First-principles data

compound & symmetry & functional & result \\
\hline
La$_2$Pd$_4$CuSn$_3$ & P-4m2 & r²SCAN & R at λ = 450 nm 38 %; R at λ = 550 nm 52 %; R at λ = 633 nm 49 %; R at λ = 650 nm 49 % \\
Al$_3$BNP$_3$ & Cm & r²SCAN & length of lattice vector a 11.69 Å; lattice parameter b 3.507 Å; lattice constant c 6.178 Å; calculated density 2.638 g/cm3; mean nearest-neighbour (NN) spacing 1.987 Å; lattice angle β of the conventional cell 99.01 ° \\